Ni2ZnGe2 (P-3m1) / r2SCAN / magnetic moment per formula unit 0.00 μB
MgPd5Te (P4/mmm) / r2SCAN / magnetic moment per formula unit 0.00 μB
Ca2HfO6Ru (I4/m) / PBEsol (remark: another spin order may be lower) / magnetic moment per formula unit 2.0 μB
Mn2Te6Ti (P-3m1) / LDA (remark: another spin order may be lower) / magnetic moment per formula unit 5.18 μB
Ba2Ag2NiO2Se2 (I4/mmm) / r2SCAN / magnetic moment per formula unit 0.00 μB
KSe2Y (R-3m) / r2SCAN+rVV10 / magnetic moment per formula unit 0.00 μB
La2PbPd2 (P4/mbm) / r2SCAN / magnetic moment per formula unit 0.00 μB
CaSb4TeY4 (P4/nmm) / r2SCAN / magnetic moment per formula unit 0.00 μB
CsCuS (Cmcm) / r2SCAN+rVV10 / magnetic moment per formula unit 0.00 μB
AlO3V (C2/c) / r2SCAN+U / magnetic moment per formula unit 0.00 μB
GePd4Sc3 (Im-3m) / r2SCAN / magnetic moment per formula unit 0.00 μB
LaBiS2Cl2 (Pmn21) / r2SCAN / magnetic moment per formula unit 0.00 μB
B4MoTh (Cmmm) / r2SCAN / magnetic moment per formula unit 0.33 μB
Br2PRe4S8 (P-1) / r2SCAN+rVV10 / magnetic moment per formula unit 0.00 μB
Lu2Mn3NiSn4 (C222) / HSE06 (remark: another spin order may be lower) / magnetic moment per formula unit 12.62 μB
Co2Fe5Ni5 (C2/m) / HSEsol (remark: another spin order may be lower) / magnetic moment per formula unit 22.54 μB